Simulation summary

- glassy silicon calcium boron oxynitride (Ca/(Si+Ca+B) = 0.17, B/(Si+Ca+B) = 0.11, N/(N+O) = 0.59): r²SCAN+rVV10 (remark: a learned potential made the glass) phonon entropy Sph (T = 300 K) 1.53 k_B per atom, ZPE 105 meV/atom
- glassy Si0.77P0.23O2.12: r²SCAN+rVV10 (remark: a learned potential made the glass) phonon entropy Sph (T = 300 K) 1.71 k_B per atom, ZPE 106 meV/atom
- glassy As0.37Se0.24S0.39: r²SCAN+rVV10 (remark: a learned potential made the glass) phonon entropy Sph (T = 300 K) 4.46 k_B per atom, ZPE 33.2 meV/atom
- amorphous Sb17Ge9Se64Te10: r²SCAN+rVV10 (remark: a learned potential made the glass) phonon entropy Sph (T = 300 K) 5.30 k_B per atom, ZPE 23.5 meV/atom
- amorphous Ta55Nb45 oxide: r²SCAN+rVV10 (remark: a learned potential made the glass; the cells have voids) phonon entropy Sph (T = 300 K) 2.43 k_B per atom, ZPE 71.5 meV/atom
- glassy Zr0.67Ti0.25Ta0.08O2.04: r²SCAN+rVV10 (remark: a learned potential made the glass) phonon entropy Sph (T = 300 K) 2.19 k_B per atom, ZPE 70.6 meV/atom
- melt-quenched amorphous Ni0.63Zr0.37: DFT (r2SCAN) (remark: a learned potential made the glass) phonon entropy Sph (T = 300 K) 4.15 k_B per atom, ZPE 30.0 meV/atom
- amorphous Si34Ge33Se33: r²SCAN+rVV10 (remark: a learned potential made the glass) phonon entropy Sph (T = 300 K) 3.82 k_B per atom, ZPE 39.6 meV/atom
- glassy Sb0.08Se0.92: r²SCAN+rVV10 (remark: a learned potential made the glass) phonon entropy Sph (T = 300 K) 5.44 k_B per atom, ZPE 23.4 meV/atom
- glassy Ge0.28Se0.39S0.33: r²SCAN+rVV10 (remark: a learned potential made the glass) phonon entropy Sph (T = 300 K) 4.32 k_B per atom, ZPE 35.3 meV/atom
- glassy Zr0.6Ta0.4O2.2: r²SCAN+rVV10 (remark: a learned potential made the glass) phonon entropy Sph (T = 300 K) 2.31 k_B per atom, ZPE 70.2 meV/atom
- glassy In0.65Sn0.35Ox: r²SCAN+rVV10 (remark: a learned potential made the glass) phonon entropy Sph (T = 300 K) 2.59 k_B per atom, ZPE 63.4 meV/atom
- amorphous Sn44In29Zn17W10 oxide: r²SCAN+rVV10 (remark: a learned potential made the glass) phonon entropy Sph (T = 300 K) 2.55 k_B per atom, ZPE 66.1 meV/atom
- glassy La0.46Hf0.31Al0.23O1.66: r²SCAN+rVV10 (remark: a learned potential made the glass) phonon entropy Sph (T = 300 K) 2.65 k_B per atom, ZPE 64.0 meV/atom
- amorphous Sn71Si29 oxide: r²SCAN+rVV10 (remark: a learned potential made the glass) phonon entropy Sph (T = 300 K) 2.20 k_B per atom, ZPE 78.9 meV/atom
- glassy Si0.63Al0.15Sr0.12Li0.1O1.66: r²SCAN+rVV10 (remark: a learned potential made the glass) phonon entropy Sph (T = 300 K) 1.89 k_B per atom, ZPE 95.5 meV/atom
- amorphous Al62La31Sc7 oxide: r²SCAN+rVV10 (remark: a learned potential made the glass) phonon entropy Sph (T = 300 K) 2.13 k_B per atom, ZPE 76.8 meV/atom
- glassy Al0.52B0.35P0.13O1.63: r²SCAN+rVV10 (remark: a learned potential made the glass) phonon entropy Sph (T = 300 K) 1.60 k_B per atom, ZPE 108 meV/atom
- glassy Ge0.38Sb0.19S0.43: r²SCAN+rVV10 (remark: a learned potential made the glass) phonon entropy Sph (T = 300 K) 4.26 k_B per atom, ZPE 33.2 meV/atom
- glassy Ge0.33Sb0.26Te0.3S0.11: r²SCAN+rVV10 (remark: a learned potential made the glass) phonon entropy Sph (T = 300 K) 5.24 k_B per atom, ZPE 23.5 meV/atom
- amorphous Ta67Ge24Ba9 oxide: r²SCAN+rVV10 (remark: a learned potential made the glass) phonon entropy Sph (T = 300 K) 2.49 k_B per atom, ZPE 71.8 meV/atom
- glassy In0.81Ge0.19O1.59: r²SCAN+rVV10 (remark: a learned potential made the glass) phonon entropy Sph (T = 300 K) 2.60 k_B per atom, ZPE 64.0 meV/atom
- amorphous Si59Mg41 oxide: r²SCAN+rVV10 (remark: a learned potential made the glass) phonon entropy Sph (T = 300 K) 1.77 k_B per atom, ZPE 94.1 meV/atom
- glassy As0.13Se0.58S0.29: r²SCAN+rVV10 (remark: a learned potential made the glass) phonon entropy Sph (T = 300 K) 4.91 k_B per atom, ZPE 30.0 meV/atom